First-principles data

Task: estimate the r2SCAN result for Hf6CrRu5 (Immm).
Answer: electric field gradient Vzz at Cr 2.69 ×10²¹ V/m², EFG asymmetry parameter η at the Cr site 0.12, Cr NQCC (absolute value) 9.75 MHz and highest nuclear quadrupole resonance frequency of chromium 4.89 MHz

Task: estimate the r2SCAN result for NiRh5Zn6 (Immm).
Answer: electric field gradient Vzz at Ni 0.60 ×10²¹ V/m², EFG asymmetry parameter η at the Ni site 0.71, Ni NQCC (absolute value) 2.35 MHz and highest nuclear quadrupole resonance frequency of nickel 1.27 MHz

Task: estimate the r2SCAN result for CaH₆Pt (R3̄m, rhombohedral).
Answer: electric field gradient Vzz at Ca 0.73 ×10²¹ V/m², EFG asymmetry parameter η at the Ca site 0.00, Ca NQCC (absolute value) 0.716 MHz, highest nuclear quadrupole resonance frequency of calcium 0.153 MHz, electric field gradient Vzz at H 1.31 ×10²¹ V/m² and EFG asymmetry parameter η at the H site 0.17

Task: estimate the r²SCAN+rVV10 result for BiNO₆Se (C2/c, monoclinic).
Answer: electric field gradient Vzz at Bi -24.7 ×10²¹ V/m², EFG asymmetry parameter η at the Bi site 0.42, Bi NQCC (absolute value) 252 MHz, highest nuclear quadrupole resonance frequency of bismuth 41.4 MHz, electric field gradient Vzz at N 0.64 ×10²¹ V/m² and EFG asymmetry parameter η at the N site 0.30

Q: What does r²SCAN+rVV10 give for CdCl₂IK (Cmcm, orthorhombic)?
A: The electric field gradient Vzz at I is -29.3 ×10²¹ V/m², the EFG asymmetry parameter η at the I site is 0.04, the I NQCC (absolute value) is 487 MHz, the highest nuclear quadrupole resonance frequency of iodine is 146 MHz, the electric field gradient Vzz at Cl is 12.4 ×10²¹ V/m² and the EFG asymmetry parameter η at the Cl site is 0.04.

Q: What does r2SCAN give for GeNi₂Se₃ (Imm2, orthorhombic)?
A: The electric field gradient Vzz at Ni is 1.94 ×10²¹ V/m², the EFG asymmetry parameter η at the Ni site is 0.18, the Ni NQCC (absolute value) is 7.61 MHz, the highest nuclear quadrupole resonance frequency of nickel is 3.83 MHz, the electric field gradient Vzz at Ge is -3.20 ×10²¹ V/m² and the EFG asymmetry parameter η at the Ge site is 0.65.

Q: What does r²SCAN+rVV10 give for GeK₂Te₄Th (P2/m, monoclinic)?
A: The electric field gradient Vzz at Th is -13.5 ×10²¹ V/m², the EFG asymmetry parameter η at the Th site is 0.51, the Th NQCC (absolute value) is 1012 MHz, the highest nuclear quadrupole resonance frequency of thorium is 290 MHz, the electric field gradient Vzz at Ge is 2.78 ×10²¹ V/m² and the EFG asymmetry parameter η at the Ge site is 0.18.

Task: estimate the r2SCAN result for Au₂BrCs₃ (P4/mmm, tetragonal).
Answer: electric field gradient Vzz at Br 1.33 ×10²¹ V/m², EFG asymmetry parameter η at the Br site 0.00, Br NQCC (absolute value) 9.93 MHz and highest nuclear quadrupole resonance frequency of bromine 4.97 MHz

Task: estimate the r2SCAN result for IrO₄Sr (Cmc2₁, orthorhombic).
Answer: electric field gradient Vzz at Sr 7.77 ×10²¹ V/m², EFG asymmetry parameter η at the Sr site 0.58, Sr NQCC (absolute value) 57.3 MHz and highest nuclear quadrupole resonance frequency of strontium 9.29 MHz

Q: What does r2SCAN give for Cu8ZnGe2 (Immm)?
A: The electric field gradient Vzz at Zn is -1.83 ×10²¹ V/m², the EFG asymmetry parameter η at the Zn site is 0.05, the Zn NQCC (absolute value) is 5.41 MHz, the highest nuclear quadrupole resonance frequency of zinc is 1.62 MHz, the electric field gradient Vzz at Ge is 3.81 ×10²¹ V/m² and the EFG asymmetry parameter η at the Ge site is 0.70.

Q: What does r2SCAN give for CaSc2PaS6 (R3)?
A: The electric field gradient Vzz at Ca is 1.10 ×10²¹ V/m², the EFG asymmetry parameter η at the Ca site is 0.00, the Ca NQCC (absolute value) is 1.09 MHz and the highest nuclear quadrupole resonance frequency of calcium is 0.233 MHz.

Q: What does r2SCAN give for InPd₅Y₂Zn₂ (P4/mbm, tetragonal)?
A: The electric field gradient Vzz at In is 3.36 ×10²¹ V/m², the EFG asymmetry parameter η at the In site is 0.00, the In NQCC (absolute value) is 62.7 MHz and the highest nuclear quadrupole resonance frequency of indium is 10.4 MHz.

Q: What does r²SCAN+U give for AgF₈Ni₂Zn (C2/m, monoclinic)?
A: The electric field gradient Vzz at Ni is -3.29 ×10²¹ V/m², the EFG asymmetry parameter η at the Ni site is 0.01, the Ni NQCC (absolute value) is 12.9 MHz and the highest nuclear quadrupole resonance frequency of nickel is 6.44 MHz.

Q: What does r2SCAN give for Ge₂MnNi₉ (P4/mmm, tetragonal)?
A: The electric field gradient Vzz at Mn is 0.48 ×10²¹ V/m², the EFG asymmetry parameter η at the Mn site is 0.00, the Mn NQCC (absolute value) is 3.80 MHz and the highest nuclear quadrupole resonance frequency of manganese is 1.14 MHz.

Task: estimate the r2SCAN result for AuNiSb₄ (P2₁/c, monoclinic).
Answer: electric field gradient Vzz at Ni -2.25 ×10²¹ V/m², EFG asymmetry parameter η at the Ni site 0.28, Ni NQCC (absolute value) 8.82 MHz and highest nuclear quadrupole resonance frequency of nickel 4.47 MHz

Q: What does r2SCAN give for Hf₂N₂Rh (I4/mmm, tetragonal)?
A: The electric field gradient Vzz at Rh is 7.24 ×10²¹ V/m², the EFG asymmetry parameter η at the Rh site is 0.00, the electric field gradient Vzz at Hf is 8.58 ×10²¹ V/m², the EFG asymmetry parameter η at the Hf site is 0.00, the Hf NQCC (absolute value) is 699 MHz and the highest nuclear quadrupole resonance frequency of hafnium is 150 MHz.